[HISS] krypton (Fm-3m), under an applied pressure of 4 GPa: mean electron effective mass = 0.37 m_e; vs lab value: Kr (solid, Fm-3m) at ambient pressure: electron mass 0.5 m_e (from Wannier series of methyl iodide impurity, impurity absorption spectra)
[r²SCAN+rVV10 with HSE06 band edges] Pmn21 Cu2HgSiSe4(010) on I4/mmm Ba2ZrO4(001): valence offset (film less substrate) = 1.13 eV, conduction offset (film less substrate) = -2.44 eV
[DFT (r2SCAN)] β-sodium metaaluminate (remark: signs depend on the cell's orientation): piezoelectric stress coefficient (e15) = -0.31 C/m², piezoelectric stress coefficient (e24) = -0.34 C/m², piezoelectric stress coefficient (e31) = -0.33 C/m², piezoelectric stress coefficient (e32) = -0.52 C/m², piezoelectric stress coefficient (e33) = 0.85 C/m²
[r²SCAN+rVV10] Y3In3ZrTe8 (R-3m), at 300 K (remark: metallic, and in good metals electrons carry most of the heat; the lattice part leaves out scattering by electrons, so may be too high): lattice thermal conductivity = 1.1 W/(m K), isotopically pure lattice thermal conductivity = 1.1 W/(m K), lattice thermal conductivity in 100 nm grains = 0.92 W/(m K), lattice thermal diffusivity = 0.92 mm²/s, isochoric heat capacity = 1.20 MJ/(m³ K), heat capacity weighted anharmonic linewidth percent of frequency = 2.6
[DFT-PBEsol] Co3Al (Fm-3m): lowest optical phonon at the zone centre (negative if imaginary) = 240.8 cm⁻¹
[DFT (r2SCAN)] BaAg2GeF8 (P2/m): field gradient Vzz (Ag) = 11.5 ×10²¹ V/m², field gradient's asymmetry (Ag) = 0.23, field gradient Vzz (Ba) = -16.5 ×10²¹ V/m², field gradient's asymmetry (Ba) = 0.77, quadrupole coupling size (Ba) = 94.0 MHz, highest NQR line (Ba) = 51.4 MHz
[DFT (r2SCAN)] ordered Zr0.5Ti0.5N (R-3m): volume = 10.8 Å³/atom
[Eliashberg theory (on r²SCAN's linear response, with PBEsol's spin-orbit correction)] BaPt2Be2 (I4/mmm), spin-orbit: if heavy: superconducting temperature by isotropic Eliashberg theory = 0.0 K, superconducting temperature by anisotropic Eliashberg theory in r2SCAN, with any correction for spin-orbit coupling = 0.0 K, electron-phonon coupling λ = 0.21, logarithmic mean energy of the phonons that couple in r2SCAN, with any correction for spin-orbit coupling = 16.5 meV, Sommerfeld coefficient γ in r2SCAN, with any correction for spin-orbit coupling = 3.71 mJ/(mol K²), product of λ and the phonons' mean square energy in r2SCAN, with any correction for spin-orbit coupling = 199 meV²